Simulation summary

* Ag1 Cu2 Pt1 in P2/m, periodic 3/3 multilayer: r2SCAN mean Pt–neighbor distance (12 nearest neighbors) 2.703 Å, mean Ag–neighbor distance (12 nearest neighbors) 2.723 Å